DFT results

AlB₅Sb₅As (space group Pm) was studied in r²SCAN, where its minimum optical phonon frequency ω_min at the Γ point (imaginary modes negative) equals 77.55 cm-1.

Zr2Rh5AlB2 (space group P4/mbm) was studied in r²SCAN, where its volume-normalised absorption cross-section of a small spherical particle in water over 400–700 nm equals 13 μm²/μm³ and its volume-normalised absorption cross-section of a small spherical particle in water over 700–1350 nm equals 4.7 μm²/μm³.

a Sr₂N₂F(010) slab (space group C2/c) (film thickness 8.4 Å) was studied in PET-MAD-S 1.6 (machine-learned potential), where its surface energy per unit area equals 0.80 J/m2.

P42/mnm MgF2(100) on F-43m GaAs(100) was studied in r²SCAN+rVV10 with HSE06 band edges, where its valence band offset of MgF₂ with respect to GaAs equals -7.11 eV and its conduction band offset of MgF₂ with respect to GaAs equals 1.21 eV.

Li₂CdFeCl₆ (space group P1) was studied in r²SCAN+U, where its electron density-of-states effective mass equals 5.3 mₑ, its N_c at room temperature equals 3.1e+20 per cm³, its gap to the next-higher conduction band in the same spin channel equals 0.15 eV, its hole eff. mass equals 34 mₑ, its hole DOS effective mass equals 16 mₑ and its effective density of states at the valence band edge at room temperature equals 1.6e+21 per cm³.

YAl₅ (space group P6₃22) was studied in r²SCAN, where its worst-axis resistivity scaling figure of merit ρ_0 × λ equals 26.3 ×10⁻¹⁶ Ω m².

a Mg₂P₂Se₆(001) slab (space group C2/m) (outermost layer 3 Se, subsurface P) was studied in r²SCAN+rVV10, where its change in distance of the outermost Se atoms from the slab midplane on relaxation equals 0.00 angstrom.

Interstitial H in AgZnPS4 (space group Pna21) was studied in DD-RSH-CAM (remark: further charges may be stable), where its (+/-) CTL above the VBM equals 2.35 eV and its (+/-) CTL below the CBM equals 1.58 eV.

Within r²SCAN, In₂C₃N₆ (space group C2/m) (remark: without LO-TO splitting) is found to have a highest phonon wavenumber at q = 0 (without LO–TO splitting) of 2124 cm-1.

NiGeAsO6 (space group P-31c) was studied in r²SCAN+U, where its avg. Bader vol. (Ni) equals 8.7 Å3, its avg. Bader vol. (Ge) equals 6.0 Å3, its avg. Bader vol. (As) equals 5.8 Å3 and its avg. Bader vol. (O) equals 11.1 Å3.

Mn₆O₁₁F (space group Amm2) was studied in r²SCAN+U, where its stiffness coefficient c11 equals 424 GPa, its stiffness coefficient c12 equals 152 GPa, its stiffness coefficient c13 equals 146 GPa, its stiffness coefficient c22 equals 476 GPa, its stiffness coefficient c23 equals 44.2 GPa and its stiffness coefficient c33 equals 424 GPa.

VPt12Al3 (space group P4/mmm) was studied in r²SCAN, where its V-site V_zz equals -2.51 ×10²¹ V/m², its EFG asymmetry parameter η at the V site equals 0.00, its magnitude of e²qQ/h at the V site equals 3.16 MHz and its highest ν_NQR(V) equals 0.677 MHz.